compound; space group; system; method; volume [Å3/atom]
Ta2ON2; P-4m2; -; r²SCAN; 10
MgMo2O4; Fd-3m; 9 GPa; r²SCAN; 11
C11H19NO6; P-1; -; r²SCAN+rVV10; 8
C15H9BrN2O; P-1; -; r²SCAN+rVV10; 11
MnCr2VTe6; R3; -; r²SCAN+rVV10; 25
Pb3SnSe3Te; R3m; biaxial ε∥ = -2%, (0001) plane; PET-OMat-S (machine-learned potential); 30
Cu2GaAlSe4; I-4; -; r²SCAN; 22
Zr3AlC; P4/mbm; -; r²SCAN; 18